CsLaNi4As4 in C2/m, #12 | PBE | volume of the conventional unit cell (20 atoms) 399.4 Å³
ZnAuGaO4 in R3m, #160 | PBEsol | unit-cell volume (hexagonal axes, 21 atoms) 246.7 Å³